Calculations on CaLi₂Mg₂N₆Si₂Sr (C2) with HSE06 yield a unit-cell volume (28 atoms) of 334.4 Å³.
Calculations on BHgS (R-3m) with r²SCAN+rVV10 yield a unit-cell volume (hexagonal axes, 18 atoms) of 314.8 Å³ and a volume per atom of 17.49 Å³.
With PET-OMat-S (machine-learned potential), we obtain for Ga₃InO₆ (Cm) a unit-cell volume of 236.1 Å³ and a number of atoms in the cell of 20.
Calculations on GaPt₂SiZn₄ (P-6m2) with PET-MAD-S 1.6 (machine-learned potential) yield a unit-cell volume (Z = 1) of 122.6 Å³.